According to PBEsol+DMFT, RuPt2AgCu4 (space group R-3m) has an electronic heat capacity coefficient γ of 30.184 mJ/(mol K²).